{"compound": "hafnium zirconium oxide Hf3ZrO8", "space_group": "I-42m, tetragonal", "method": "SevenNet-l3i5 (machine-learned potential)", "unit cell volume [Å³]": 273.3, "number of formula units Z": 2, "volume per atom [Å³]": 11.39}
{"compound": "VIrSi2", "space_group": "Pmc21", "method": "PET-MAD-S 1.6 (machine-learned potential)", "conventional cell volume [Å³]": 106.0, "number of formula units Z": 2}
{"compound": "ZrSiP", "space_group": "Pnma", "method": "PBEsol", "volume of the unit cell [Å³]": 196.3, "number of formula units Z": 4}
{"compound": "FeGeTe3", "space_group": "P21/m, monoclinic", "method": "r2SCAN+rVV10", "unit cell volume (10 atoms) [Å³]": 257.8, "volume per atom [Å³]": 25.78}
{"compound": "bismuth oxide Bi2O3", "space_group": "P42/nmc, tetragonal", "method": "r2SCAN", "unit-cell volume [Å³]": 341.2, "number of formula units Z": 4}
{"compound": "Mg-Au-Zn compound MgAuZn2", "space_group": "I-4m2, tetragonal", "method": "AM05", "cell volume V [Å³]": 125.1, "number of formula units Z": 2}
{"compound": "rhombohedral GeTe", "method": "r2SCAN+D4", "unit-cell volume (hexagonal axes) [Å³]": 167.9, "number of atoms in the cell": 6, "volume per atom [Å³]": 27.99}
{"compound": "barium zinc selenide Ba2ZnSe3", "space_group": "Pnma, orthorhombic", "method": "r2SCAN+rVV10", "volume of the conventional unit cell (Z = 4) [Å³]": 709.2}
{"compound": "Al2O3", "space_group": "Pbcn", "method": "PBEsol", "cell volume V (Z = 4) [Å³]": 167.5}
{"compound": "magnesium hafnium nitride MgHfN2", "space_group": "I41/amd, tetragonal", "method": "PET-OMat-S (machine-learned potential)", "volume of the unit cell [Å³]": 180.6, "number of formula units Z": 4}
{"compound": "molybdenum nitride Mo2N3", "space_group": "P6322, hexagonal", "method": "r2SCAN", "conventional cell volume (20 atoms) [Å³]": 219.6}
{"compound": "sodium magnesium hydride NaMgH3", "space_group": "R-3, rhombohedral", "method": "r2SCAN", "unit cell volume (hexagonal axes, 30 atoms) [Å³]": 355.5}
{"compound": "cadmium aluminum gallium sulfide CdAlGaS4", "space_group": "I-4, tetragonal", "method": "PET-OMAD-S (machine-learned potential)", "unit cell volume (Z = 2) [Å³]": 309.5}
{"compound": "wurtzite GeC", "space_group": "P63mc", "method": "GFN1-xTB (tight binding)", "cell volume V (4 atoms) [Å³]": 49.72}
{"compound": "Fe-Pd compound Fe3Pd", "space_group": "Pmmn, orthorhombic", "method": "EAM (force field)", "unit-cell volume (8 atoms) [Å³]": 100.9}
{"compound": "MgZnO2", "space_group": "R-3m", "method": "PBE+D3", "unit cell volume (hexagonal axes) [Å³]": 116.6, "number of formula units Z": 3, "volume per atom [Å³]": 9.713}